First-principles data

We ran r2SCAN+rVV10 on C13H18BrNO2 (P-1) and found that its K/G is 2.06, its longitudinal wave speed cL is 3.67 km/s, its speed of sound (transverse waves) is 1.99 km/s, its vm is 2.22 km/s, its Debye temperature TD is 318 K and its κL,min is 0.99 W/m-K.
When anticotunnite Li2S (-1.5% biaxial strain in (100), no Poisson relaxation) is calculated with GGA-PBEsol, the lowest optical-branch frequency at the BZ center (negative for an imaginary mode) is 101.0 cm-1, the ε∞ (isotropic average) is 4.605 and the long-wavelength index of refraction (isotropic average) is 2.146.
When tetragonal PbTiO3 is calculated with GGA-PBE, the ΔHf is -2.3 eV atom⁻¹. In experiments on PbTiO3 (P4mm), the formation enthalpy is -2.485 eV/atom (distorted CaTiO3 type, 298 K).
When NF3 (201) (Fd-3) is calculated with r2SCAN+rVV10, the surface energy is 0.0 J/m2.
When a Li dopant on a Sr site in rock-salt SrO is calculated with r2SCAN with HSE06 band edges (remark: further charges may be stable), the ZPL of the conduction-band-to-defect transition (initial charge state 0) is 3.84 eV, the reorganisation energy λ for electron capture by a centre of charge 0 is 0.87 eV, the ⟨ħω⟩ (e⁻ capture, initial q = 0) is 41 meV, the lower bound on the Huang–Rhys factor S for electron capture in charge state 0 is 21.5, the classical activation energy for non-radiative electron capture by a centre of charge 0 is 2.54 eV and the PL peak position for radiative electron capture by the 0 charge state is 2.97 eV.
We ran r2SCAN+rVV10 on Ba4InP4 (P42/nmc) and found that its ΔHf is -1.1 eV atom⁻¹.
We ran r2SCAN+rVV10 and r2SCAN on BaSrAg2P2 (P-3m1) and found that its dimensionless Fröhlich hole–phonon coupling constant is 0.500, its stabilisation energy of the hole polaron is 13 meV, its polaron-renormalised hole mass is 0.21 m_e and its average energy of the polar longitudinal-optic modes is 26 meV.
When ScPdZn3 (Pm-3m) is calculated with r²SCAN, the reflectance at 450 nm is 40 %, the reflectance at 550 nm is 51 %, the reflectance at 633 nm is 66 % and the reflectance at 650 nm is 68 %.
We ran HSE on Ag3Sn2Si3P6 (I-43m) and found that its computed energy band gap is 0.5 eV.
When Ba3P4O13 (P-1) (at 300 K) is calculated with r²SCAN, the cubic anharmonicity of the forces at classical thermal amplitudes as a percentage of the harmonic term is 14.
When As on Ge's site in Ge5Si11 (P1) (site 1a at 0.0 0.87 0.37) is calculated with HSE (remark: further charges may be stable), the (+/0) CTL above the VBM is 1.05 eV and the (+/0) CTL below the CBM is 0.02 eV.
We ran r²SCAN on a vacancy of Ge next to interstitial H in zinc-blende SiGe (F-43m) (an ordered alloy) (remark: v_Ge–H_i(-2) can rearrange into a lower defect; v_Ge(-1) can rearrange into a lower defect) and found that its E_bind (V_Ge^{-} + H_i^{-} → (V_Ge-H_i)^{2-}, positive = bound) is 1.79 eV.
We ran r²SCAN on Y4InCBi (Cmcm) and found that its mean Bader atomic volume of yttrium is 17.7 Å³, its mean Bader atomic volume of indium is 48.4 Å³, its mean Bader atomic volume of carbon is 18.7 Å³ and its mean Bader atomic volume of bismuth is 48.1 Å³.
When CaLaRh4In2 (P-6m2) is calculated with r²SCAN, the ε2 at 0.5 eV excluding the intraband (Drude) term is 81, the ε2 at 0.75 eV excluding the intraband (Drude) term is 45, the ε2 at 1 eV excluding the intraband (Drude) term is 44, the ε2 at 1.25 eV excluding the intraband (Drude) term is 30, the ε2 at 1.5 eV excluding the intraband (Drude) term is 24 and the ε2 at 2 eV excluding the intraband (Drude) term is 19.
We ran r²SCAN on CaSi2B2O8 (Pnma) (at 300 kelvin) and found that its a-axis lattice thermal conductivity of a single 100 nm grain is 4.6 W/m-K, its lattice thermal conductivity κL of an individual 100 nm crystallite along the b axis is 5.1 W/m-K and its c-axis lattice thermal conductivity of a single 100 nm grain is 4.5 W/m-K.
We ran r2SCAN with spin-orbit coupling, self-consistent on FeCoSi (P-62m) and found that its magnetic anisotropy constant K (r²SCAN, self-consistent) is 1.11 MJ/m³ and its magnetocrystalline anisotropy energy (MAE) per magnetic atom from self-consistent r²SCAN calculations is 0.118 meV.
We ran r²SCAN on ordered SrGe2Sb1.5As0.5 (Cm) (with the lattice vectors of Sr2Sn4Sb3As) and found that its lowest optical-branch frequency at the BZ center (negative for an imaginary mode) is 28.96 cm-1.
When LuAgSi (P-62m) is calculated with r²SCAN, the V/N is 19 Å³ per atom.
When SrAgAu2Ga (I-4m2) is calculated with r²SCAN, the ΔHf is -0.5 eV atom⁻¹.
When YAl4N5 (Pca21) is calculated with r2SCAN+rVV10, the net magnetic moment μ is 0.0 Bohr magnetons per atom.
When La3Ru2P2O4 (I4/mmm) is calculated with r²SCAN, the ΔHf is -2.6 eV atom⁻¹.
We ran r2SCAN+rVV10 on Os(0001) on Mo2C(101) and found that its separation work is 4.49 J/m2, its Wad (capped at 2γ_metal) is 4.49 J/m2, its equilibrium wetting angle θeq is 76.6 deg and its interfacial distance is 1.88 angstrom.
When CoPt (Pmma) is calculated with r²SCAN, the unscreened free-carrier plasma energy ħω_p is 6.22 eV, the minimum unscreened ħω_p over polarizations is 5.85 eV, the LSPR quality factor −ε′/ε″ (λ = 633 nm) is 0.35, the solar energy absorption of an opaque layer is 33 %, the daylight transmittance of a 10 nm film is 15 % and the average interband dielectric loss factor ε″ over the 800–2500 nm band is 35.
We ran r²SCAN on Mg7In5 (C2/m) (remark: metallic, and in good metals electrons carry most of the heat) and found that its K/G is 3.79, its longitudinal wave speed cL is 3.67 km/s, its speed of sound (transverse waves) is 1.62 km/s, its vm is 1.83 km/s, its Debye temperature TD is 191 K and its κL,min is 0.47 W/m-K.
When BaSrSb2 (P-62m) is calculated with r2SCAN+rVV10, the in-plane (ab) hole effective mass is 0.77 m_e and the hole effective mass along c is 0.43 m_e.
When ErSeBr (Pmmn) is calculated with rVV10 (remark: not the ground state; doubtful), the lattice constant a is 4.151 angstrom and the c-axis length is 7.824 angstrom.
We ran r²SCAN on a random alloy of SrBi0.5Sb1.5O6 (P-31m) and found that its V/N is 15 Å³ per atom.
We ran r²SCAN on Ti5GaSn2 (I4/mcm) and found that its Ti 3d orbital occupancy per atom is 2.9, its occupied Ti 3d band center relative to the Fermi level is -1.32 eV, its Ga 4s orbital occupancy per atom is 1.1, its occupied Ga 4s band center relative to the Fermi level is -6.82 eV, its Ga 4p orbital occupancy per atom is 2.6 and its occupied Ga 4p band center relative to the Fermi level is -2.75 eV.
We ran r²SCAN on RuAl2Sn4 (C2) and found that its V/N is 26 Å³ per atom.
When β-MoB (111) (Cmcm) (terminated by B over Mo) is calculated with r²SCAN, the outward relaxation of surface B atoms relative to the slab center is -0.06 angstrom.
We ran r²SCAN on Rh2InSi (Pmmn) and found that its width of the photon-energy range with indefinite permittivity is 0.00 eV, its chroma is 6, its L* is 76, its a* (+ red, − green) is -1, its yellowness (b*) is 6 and its minimum plasma frequency over polarization directions is 3.59 eV.
We ran r2SCAN with spin–orbit coupling on FeNiPd14 (Amm2) and found that its orbital moment μL of Ni for b-axis magnetisation is 0.074 Bohr magnetons and its Ni orbital moment for magnetization along the c axis is 0.064 Bohr magnetons.